Computed values

[r²SCAN] intermetallic TaRhGa2 (P4/mmm, #123): states at the Fermi level per eV per atom of its element (Ta 5d) = 0.51, states at the Fermi level per eV per atom of its element (Rh 4d) = 0.41, states at the Fermi level per eV per atom of its element (Ga 4s) = 0.025, states at the Fermi level per eV per atom of its element (Ga 4p) = 0.13
[r²SCAN] intermetallic RhPt4Cu3 (I4/mmm, #139): states at the Fermi level per eV per atom of its element (Rh 4d) = 0.99, states at the Fermi level per eV per atom of its element (Pt 5d) = 0.53, states at the Fermi level per eV per atom of its element (Cu 3d) = 0.27
[r²SCAN] Cr3Fe4 (I4/mmm): states at the Fermi level per eV per atom of its element (Cr 3d) = 0.80, states at the Fermi level per eV per atom of its element (Fe 3d) = 1.03
[r²SCAN] IrRhLa2As2O2 (P-4m2, #115): states at the Fermi level per eV per atom of its element (La 5d) = 0.16, states at the Fermi level per eV per atom of its element (La 4f) = 0.066, states at the Fermi level per eV per atom of its element (Rh 4d) = 0.78, states at the Fermi level per eV per atom of its element (Ir 5d) = 0.76, states at the Fermi level per eV per atom of its element (As 4s) = 0.005, states at the Fermi level per eV per atom of its element (As 4p) = 0.38
[r²SCAN] intermetallic ScNi3Al9 (R32, #155): states at the Fermi level per eV per atom of its element (Sc 3d) = 0.43, states at the Fermi level per eV per atom of its element (Ni 3d) = 0.14, states at the Fermi level per eV per atom of its element (Al 3p) = 0.12
[r²SCAN] lanthanum actinium nickel antimonide LaAcNi2Sb2 (P-3m1, #164): states at the Fermi level per eV per atom of its element (La 5d) = 0.44, states at the Fermi level per eV per atom of its element (La 4f) = 0.045, states at the Fermi level per eV per atom of its element (Ac 6d) = 0.53, states at the Fermi level per eV per atom of its element (Ac 5f) = 0.040, states at the Fermi level per eV per atom of its element (Ni 3d) = 0.22, states at the Fermi level per eV per atom of its element (Sb 5s) = 0.002
[r²SCAN] intermetallic LaPd4In3 (R-3m, #166): states at the Fermi level per eV per atom of its element (La 5d) = 0.87, states at the Fermi level per eV per atom of its element (La 4f) = 0.078, states at the Fermi level per eV per atom of its element (Pd 4d) = 0.21, states at the Fermi level per eV per atom of its element (In 5s) = 0.081, states at the Fermi level per eV per atom of its element (In 5p) = 0.42
[r²SCAN] TaTi3C2As2 (P3m1, #156): states at the Fermi level per eV per atom of its element (Ti 3d) = 0.77, states at the Fermi level per eV per atom of its element (Ta 5d) = 0.65, states at the Fermi level per eV per atom of its element (C 2p) = 0.092, states at the Fermi level per eV per atom of its element (As 4s) = 0.016, states at the Fermi level per eV per atom of its element (As 4p) = 0.30
[r²SCAN] intermetallic Co5Rh (Amm2, #38): states at the Fermi level per eV per atom of its element (Co 3d) = 0.70, states at the Fermi level per eV per atom of its element (Rh 4d) = 0.50
[r²SCAN] ordered Zr0.6Ti0.4 (C2/c, #15): states at the Fermi level per eV per atom of its element (Zr 4d) = 0.59, states at the Fermi level per eV per atom of its element (Ti 3d) = 1.02
[r²SCAN] CaIrGe3 (I4mm): states at the Fermi level per eV per atom of its element (Ca 3d) = 0.19, states at the Fermi level per eV per atom of its element (Ir 5d) = 0.36, states at the Fermi level per eV per atom of its element (Ge 4s) = 0.047, states at the Fermi level per eV per atom of its element (Ge 4p) = 0.26
[r²SCAN] intermetallic YZr3Rh4 (R-3m, #166): states at the Fermi level per eV per atom of its element (Y 4d) = 0.36, states at the Fermi level per eV per atom of its element (Zr 4d) = 0.46, states at the Fermi level per eV per atom of its element (Rh 4d) = 0.27
[r²SCAN] intermetallic Mg3Pt12In (P4/mmm, #123): states at the Fermi level per eV per atom of its element (Pt 5d) = 0.90, states at the Fermi level per eV per atom of its element (In 5s) = 0.16, states at the Fermi level per eV per atom of its element (In 5p) = 0.13
[r²SCAN] intermetallic MgPd2Al2 (P4/mbm, #127): states at the Fermi level per eV per atom of its element (Pd 4d) = 0.14, states at the Fermi level per eV per atom of its element (Al 3p) = 0.27
[r²SCAN] Pt6GaSn (I-42m): states at the Fermi level per eV per atom of its element (Pt 5d) = 0.64, states at the Fermi level per eV per atom of its element (Ga 4s) = 0.049, states at the Fermi level per eV per atom of its element (Ga 4p) = 0.037, states at the Fermi level per eV per atom of its element (Sn 5s) = 0.023, states at the Fermi level per eV per atom of its element (Sn 5p) = 0.029
[r²SCAN] intermetallic In5Ga4 (C2/m, #12): states at the Fermi level per eV per atom of its element (In 5s) = 0.11, states at the Fermi level per eV per atom of its element (In 5p) = 0.27, states at the Fermi level per eV per atom of its element (Ga 4s) = 0.081, states at the Fermi level per eV per atom of its element (Ga 4p) = 0.30
[r²SCAN] vanadium chromium boride VCr2B6 (P6/mmm, #191): states at the Fermi level per eV per atom of its element (V 3d) = 0.68, states at the Fermi level per eV per atom of its element (Cr 3d) = 0.61, states at the Fermi level per eV per atom of its element (B 2p) = 0.083
[r²SCAN] ScMnCu4Al2 (P4/mmm): states at the Fermi level per eV per atom of its element (Sc 3d) = 0.67, states at the Fermi level per eV per atom of its element (Mn 3d) = 0.39, states at the Fermi level per eV per atom of its element (Cu 3d) = 0.088, states at the Fermi level per eV per atom of its element (Al 3p) = 0.31
[r²SCAN] Y2AgGa (Fm-3m): states at the Fermi level per eV per atom of its element (Y 4d) = 0.91, states at the Fermi level per eV per atom of its element (Ag 4d) = 0.064, states at the Fermi level per eV per atom of its element (Ga 4s) = 0.034, states at the Fermi level per eV per atom of its element (Ga 4p) = 0.12
[r²SCAN] monoclinic Cu6La: states at the Fermi level per eV per atom of its element (La 5d) = 0.85, states at the Fermi level per eV per atom of its element (La 4f) = 0.11, states at the Fermi level per eV per atom of its element (Cu 3d) = 0.097
[r²SCAN+rVV10] ordered Ca4Sb2.5P0.5 (I-4, #82): states at the Fermi level per eV per atom of its element (Ca 3d) = 0.27, states at the Fermi level per eV per atom of its element (Sb 5s) = 0.007, states at the Fermi level per eV per atom of its element (Sb 5p) = 1.23, states at the Fermi level per eV per atom of its element (P 3p) = 0.38
[r²SCAN] MgZn4Ga2 (P-1): states at the Fermi level per eV per atom of its element (Zn 3d) = 0.008, states at the Fermi level per eV per atom of its element (Ga 4s) = 0.068, states at the Fermi level per eV per atom of its element (Ga 4p) = 0.38
[r²SCAN] V3Cr13 (Amm2): states at the Fermi level per eV per atom of its element (V 3d) = 1.02, states at the Fermi level per eV per atom of its element (Cr 3d) = 0.29
[r²SCAN+U] mercury plutonium fluoride HgPu2F7 (P-1, #2): states at the Fermi level per eV per atom of its element (Hg 5d) = 0.001, states at the Fermi level per eV per atom of its element (Pu 6d) = 0.014, states at the Fermi level per eV per atom of its element (Pu 5f) = 3.51, states at the Fermi level per eV per atom of its element (F 2p) = 0.039
[r²SCAN] intermetallic Ti2WZn (Fm-3m, #225): states at the Fermi level per eV per atom of its element (Ti 3d) = 1.06, states at the Fermi level per eV per atom of its element (W 5d) = 0.57, states at the Fermi level per eV per atom of its element (Zn 3d) = 0.028
[r²SCAN] CaMg3Ni2 (P6/mmm): states at the Fermi level per eV per atom of its element (Ca 3d) = 0.48, states at the Fermi level per eV per atom of its element (Ni 3d) = 0.55
[r²SCAN] ZnY4SeS2 (P2/m, #10): states at the Fermi level per eV per atom of its element (Y 4d) = 0.54, states at the Fermi level per eV per atom of its element (Zn 3d) = 0.010, states at the Fermi level per eV per atom of its element (Se 4p) = 0.064, states at the Fermi level per eV per atom of its element (S 3p) = 0.075
[r²SCAN] intermetallic LaMg11Cu (C2/m, #12): states at the Fermi level per eV per atom of its element (La 5d) = 1.30, states at the Fermi level per eV per atom of its element (La 4f) = 0.086, states at the Fermi level per eV per atom of its element (Cu 3d) = 0.047
[r²SCAN] intermetallic NiCuSn4 (P4/mmm, #123): states at the Fermi level per eV per atom of its element (Ni 3d) = 0.48, states at the Fermi level per eV per atom of its element (Cu 3d) = 0.099, states at the Fermi level per eV per atom of its element (Sn 5s) = 0.11, states at the Fermi level per eV per atom of its element (Sn 5p) = 0.26
[r²SCAN] intermetallic Mg2Zr2Zn (I4/mmm, #139): states at the Fermi level per eV per atom of its element (Zr 4d) = 1.13, states at the Fermi level per eV per atom of its element (Zn 3d) = 0.013
[r²SCAN] intermetallic TiMn3Pt12 (P4/mmm, #123): states at the Fermi level per eV per atom of its element (Ti 3d) = 0.41, states at the Fermi level per eV per atom of its element (Mn 3d) = 0.20, states at the Fermi level per eV per atom of its element (Pt 5d) = 0.77
[r²SCAN] CaCoIrB2 (I-4m2): states at the Fermi level per eV per atom of its element (Ca 3d) = 0.13, states at the Fermi level per eV per atom of its element (Co 3d) = 0.23, states at the Fermi level per eV per atom of its element (Ir 5d) = 0.088, states at the Fermi level per eV per atom of its element (B 2p) = 0.11